Calculated properties

## hydrogen interstitial at the interface between type-A CoSi$_{2}$(111) and Si(111), 2D concentration of 0.65×10¹⁴ atoms per cm²
DFT-r2SCAN results
remark: an idealized interface; this method failed its lab check
shift of the electron barrier (doped less clean): -0.01 eV

## orthorhombic BaUSi$_{2}$O$_{8}$ (space group Cmcm), electrons
HSE06 + SOC results
remark: The electrons are so heavy that they may hop rather than move in bands, which the calculation assumes
highest power factor over relaxation time (300 K): 0.28 ×10¹⁰ W/(m K² s)
highest power factor over relaxation time (600 K): 0.34 ×10¹⁰ W/(m K² s)
highest power factor over relaxation time (900 K): 0.47 ×10¹⁰ W/(m K² s)

## orthorhombic Ca-Zn-In compound Ca$_{3}$Zn$_{2}$In (space group Cmmm)
DFT-r2SCAN results
interband ε2 (3 eV): 6.5
interband ε2 (5 eV): 4.3

## cubic W-Ru-Zn compound WRu$_{2}$Zn (space group Fm-3m)
DFT-HSE06 results
density: 13.47 g/cm³
energy above competing phases: -143 meV/atom